Computed values

[r²SCAN+rVV10] orthorhombic Ag2O6SnTi (Cmmm, No. 65): magnetic moment = 0.00 μB per atom
[r²SCAN+U] triclinic CrO24P6Sn2V3 (P1, No. 1): magnetic moment = 0.19 μB per atom
[DFT-r2SCAN] AgPdRhF6 (P42nm): magnetic moment = 0.00 μB per atom
[DFT-r2SCAN] hexagonal B2FeRu2Zr (P-6m2, No. 187): magnetic moment = 0.00 μB per atom
[DFT-r2SCAN] cubic Al2CoRu (Fm-3m, No. 225): magnetic moment = 0.00 μB per atom
[r²SCAN+D3(BJ)] rhombohedral Cl6CrCu2 (R3, No. 146) (remark: doubtful): magnetic moment = 0.44 μB per atom
[DFT-r2SCAN] SrAl2As2O7 (R32): magnetic moment = 0.00 μB per atom
[BEEF-vdW] tetragonal FeNi2V (P4/mmm, No. 123), (001) biaxial strain, ε_∥ = +1%, ε_⊥ = 0 (remark: doubtful): magnetic moment = 0.21 μB per atom
[DFT-HSE06] tetragonal BaCaFeO6Sr (P4/nmm, No. 129): magnetic moment = 0.40 μB per atom
[DFT-r2SCAN] hexagonal CaMg2Pt3 (P6/mmm, No. 191): magnetic moment = 0.00 μB per atom
[DFT-r2SCAN] orthorhombic RhSc3Zn (Cmcm, No. 63): magnetic moment = 0.00 μB per atom
[r²SCAN+U] Fe4As5O13 (P-1): magnetic moment = 0.18 μB per atom
[DFT-HSE06] Ba3Mn2FeO9 (P3m1): magnetic moment = 0.27 μB per atom
[DFT-r2SCAN] B2 CoTi: magnetic moment = 0.45 μB per atom
[DFT-r2SCAN] monoclinic NpO5RbTi (C2/c, No. 15): magnetic moment = 0.25 μB per atom
[DFT-r2SCAN] orthorhombic Cu9La3Pd2 (Immm, No. 71): magnetic moment = 0.00 μB per atom
[DFT-r2SCAN] paramontroseite vanadium dioxide (Pnma, No. 62), -2% [001] uniaxial strain: magnetic moment = 0.33 μB per atom
[DFT-r2SCAN] tetragonal N2SnU2 (I4/mmm, No. 139): magnetic moment = 0.60 μB per atom
[DFT-r2SCAN] Li3CuAl2O6 (C2/m): magnetic moment = 0.00 μB per atom
[DFT-r2SCAN] TaPd9In2 (P4/mmm): magnetic moment = 0.00 μB per atom
[DFT-r2SCAN] cubic FeMg3O4 (Pm-3m, No. 221) (remark: not the ground state): magnetic moment = 0.00 μB per atom
[r²SCAN+rVV10] trigonal MnSSe (P-3m1, No. 164), 4/4 superlattice: magnetic moment = 1.00 μB per atom
[DFT-r2SCAN] monoclinic CuPt2S4 (P2/m, No. 10): magnetic moment = 0.00 μB per atom
[DFT-r2SCAN] monoclinic LaO4Y (Cm, No. 8): magnetic moment = 0.00 μB per atom
[r²SCAN+U] monoclinic O19Sr8V6 (C2, No. 5): magnetic moment = 0.00 μB per atom
[DFT-r2SCAN] Ti7Ni6 (R-3m) (remark: the magnetic order is undecided): magnetic moment = 0.24 μB per atom
[DFT-r2SCAN] trigonal Sn6TiZr11 (P-31m, No. 162): magnetic moment = 0.00 μB per atom
[LDA+SOC] MgSc2Mn (P4/mmm): magnetic moment = 0.18 μB per atom
[DFT-r2SCAN] tetragonal Li2O7Ru2Sr (I4/mmm, No. 139): magnetic moment = 0.00 μB per atom
[DFT-r2SCAN] monoclinic Co6Ga5 (C2/m, No. 12): magnetic moment = 0.74 μB per atom
[r²SCAN+rVV10] HfNb3Ga2C2 (P3m1): magnetic moment = 0.00 μB per atom
[DFT-r2SCAN] orthorhombic GaHf2O4 (Imm2, No. 44): magnetic moment = 0.00 μB per atom